DFT results

Compound; Space group; Functional; Unsigned longitudinal piezoelectric modulus d in the c direction [pC/N]
Ca3Si9B36C; R3m; r2SCAN, for one domain at 0 K; 0.0
orthorhombic MgSiN2; Pna2_1, orthorhombic; r2SCAN, for one domain at 0 K; 5.9
β-NaFeO2; -; PBEsol+U, for one domain at 0 K; 12.4